DFT results

PBEsol gives LuCo$_{2}$Ge$_{2}$ (I4/mmm) (+1.5% [001] uniaxial strain) a density of states within about 0.2 eV of the Fermi level of 0.542 states/eV per atom, an energy relative to the unstrained cell of 1.397 meV/atom and a uniaxial stress, positive in tension of 2.395 GPa.
r2SCAN predicts that IrZnB (P2$_{1}$/m) has a volume of 11.9 Å³/atom.
r2SCAN gives Ba$_{3}$FeMo$_{2}$O$_{9}$ (P4/mmm) (wavelength: 555, thickness: 200) a contrast of the reflectance between polarisations at 555 nm of 2 points.
r2SCAN gives Cu$_{2}$ZnGeTeS$_{3}$ (P1) (temperature: 300) a lattice thermal conductivity in its best direction at 300 K by the Boltzmann equation in r2SCAN of 6.44 W/(m K), a mean lattice thermal conductivity with one isotope of each element at 300 K by the Boltzmann equation in r2SCAN of 6.33 W/(m K), a share of the heat-carrying phonons' scattering that is by four-phonon collisions at 300 K by the Boltzmann equation in r2SCAN of 12.2 %, a free path beyond which half of the heat is carried at 300 K by the Boltzmann equation in r2SCAN of 133.2 nm, a lattice thermal conductivity along a at 300 K by the Boltzmann equation in r2SCAN of 6.06 W/(m K) and a lattice thermal conductivity along b at 300 K by the Boltzmann equation in r2SCAN of 6.30 W/(m K).
r2SCAN gives Sc4Co5Al (P4/mmm) a states at the Fermi level per eV per atom of its element (Sc 3d) of 0.22, a states at the Fermi level per eV per atom of its element (Co 3d) of 0.19 and a states at the Fermi level per eV per atom of its element (Al 3p) of 0.18.
r2SCAN predicts that LiScPd$_{2}$ (P4/mmm) has a width of hyperbolic range of 0.00 eV and a mean interband ε2 from 800 to 2500 nm of 33.
r2SCAN predicts that MnRh$_{2}$Zn$_{6}$ (C2/m) has a net magnetic moment of 0.00 μB/atom.
r2SCAN gives Ti$_{6}$BP$_{2}$ (P$\bar{6}$2m) a width of hyperbolic range of 0.00 eV and a mean interband ε2 from 800 to 2500 nm of 38.
r2SCAN gives V$_{3}$Ga$_{2}$C (P4$_{1}$32) a formation energy of -0.46 eV/atom.
r2SCAN+D4 gives ScSbS$_{3}$ (R3m) a barrier to sliding of 1.71 meV/Å² and a barrier to sliding, at the harder gap if there are two of 1.71 meV/Å².
r2SCAN+rVV10 gives GeSiSe$_{3}$ (C2/m) (evaluated at temperature T = 300 K) a frequency below which heat is carried (50%) of 54 cm-1 and a frequency below which heat is carried (90%) of 134 cm-1.
SCAN+rVV10 gives Nb$_{2}$Fe (P$\bar{3}$m1) (remark: doubtful: a missing or small moment may come from starting with too little spin, or none) a volume of 15.1 Å³/atom.